Task: estimate the PBEsol result for barium zinc tungstate (Fm-3m, No. 225) (under 8 GPa).
Answer: lowest optical-branch frequency at the BZ center (negative for an imaginary mode) 109.3 1/cm, lattice thermal conductivity at 300 K, averaged over x, y and z 5.914 W/m-K and κl,avg (300 K, no isotope scattering) 5.967 W/m-K

Task: estimate the PBEsol result for GeIn (Pm-3m, No. 221).
Answer: average volume per atom 21.8 Å³ per atom

Q: What does HSE06 give for RbRaBr3 (Pnma, No. 62)?
A: The theoretical band-gap energy is 5.12 eV.

Q: What does r2SCAN+rVV10 give for silica (P21/c, No. 14)?
A: The theoretical band-gap energy is 6.28 eV.
In experiments on SiO2 (amorphous), the band gap is 8.9 eV (approximate).

Q: What does r2SCAN give for Fe2Al (I4/mmm)?
A: The largest atomic magnetic moment is 2.61 μ_B, the saturation magnetisation μ_0M_s is 1.54 T, the modulus of the electron spin polarization P(EF) is 20 % and the energy gain of the FM state over the most stable alternative spin configuration is 74 meV per magnetic atom.

Q: What does GFN1-xTB (tight binding) give for TiS (P4/nmm) (on the lattice of ZrS) (remark: doubtful)?
A: The DOS within ~0.2 eV of EF is 7.305 states/eV per atom, the mean Fermi velocity ⟨vF⟩ is 0.375 10⁵ m/s, the modulus of rigidity (Hill average) is 20.45 GPa, the VRH-averaged elastic modulus E is 53.12 GPa, the ν_VRH is 0.299 and the aggregate compressional wave velocity VP is 4.644 km/s.

Q: What does PBE give for Hf2Ir2GeTe (P-4m2)?
A: The net magnetization is 0.00 μB/atom.

Q: What does r2SCAN give for Fe8Ir3Al (Imm2, No. 44)?
A: The average volume per atom is 12.7 Å³ per atom.

Task: estimate the PBEsol+DMFT at 600 K, paramagnetic result for SrLaMnO4 (I4mm, No. 107) (double counting: following, kelvin: 600).
Answer: PM-phase electronic gap within DMFT 0.5 eV, largest long-lived local moment along one axis in paramagnetic DMFT 3.9 μ_B and largest unscreened (instantaneous) local moment along one axis within DMFT 3.94 μ_B

Q: What does PBEsol give for AlBNAs (R3m, No. 160)?
A: The lowest optical-branch frequency at the BZ center (negative for an imaginary mode) is 151.5 1/cm, the lattice thermal conductivity at 300 K, averaged over x, y and z is 131.8 W/m-K, the in-plane (⊥ c) lattice thermal conductivity at 300 K is 154.4 W/m-K, the phonon thermal conductivity along the c-axis at 300 K is 86.71 W/m-K and the κl,avg (300 K, no isotope scattering) is 133.1 W/m-K.

Task: estimate the PET-OMAD-S+D3(BJ) (machine-learned potential) result for a 2D sheet of copper(I) iodide (P3m1, No. 156) (thickness of 4 layers).
Answer: cleaving energy 0.56 J/m²

Task: estimate the HSE06 result for Ba2ThTiO6 (Fm-3m, No. 225).
Answer: ΔEf -3.30 eV per atom

Q: What does PBEsol give for LaRhIn5 (P4/mmm, No. 123)?
A: The ρph(300 K) along the most conductive axis is 11.39 μΩ cm, the electrical resistivity anisotropy ratio (max/min) is 1.45, the Ziman resistivity ρe-ph at T = 77 K is 2.48 μΩ cm, the phonon-limited temperature coefficient of resistivity α (300 K) is 0.35 % per K, the τ_Drude(300 K) is 17.2 fs and the DFT-PBEsol intraband plasma frequency is 4.74 eV.

Task: estimate the PBEsol+D3(BJ) result for a sheet of Bi2Te3 (R-3m) (1 layer).
Answer: cleaving energy 0.82 J/m²

Q: What does r2SCAN+rVV10 give for Tl2Cu2HfTe4 (C222, No. 21) (temperature: 300)?
A: The κL along the highest-κ direction at 300 K (r2SCAN, BTE) is 0.38 W/m-K, the lowest directional κL at 300 K (r2SCAN, phonon BTE) is 0.22 W/m-K, the κL anisotropy (max/min) at 300 K from the r²SCAN phonon BTE is 1.75, the average LTC at 300 K excluding isotope scattering, from r2SCAN Boltzmann transport calculations is 0.32 W/m-K, the average relative linewidth ⟨Γ/ω⟩ at 300 K from the r2SCAN phonon Boltzmann equation is 7.2 % and the fraction of the phonon thermal conductivity carried by interband tunneling at 300 K (r2SCAN BTE) is 26 %.

Task: estimate the AM05 result for ordered W0.5Mo0.5Te2 (Cm, No. 8).
Answer: orientationally averaged effective hole mass (harmonic average) 1.310 m₀